Crystal; Space group; Method; Result
V₄NiGa; Cmmm; HISS; "cell volume V 153.9 Å³; number of atoms in the cell 12"
Hf₄CrN₅; R-3m; PET-OMat-S (machine-learned potential); cell volume V (hexagonal axes, 30 atoms) 331.0 Å³
SnSiO₄; Pmmm; GGA-PBEsol; "cell volume V 121.8 Å³; number of formula units Z 2; volume per atom 10.15 Å³"
α-Bi; -; PET-OMAD-S (machine-learned potential); "cell volume V (hexagonal axes) 206.4 Å³; number of atoms in the cell 6"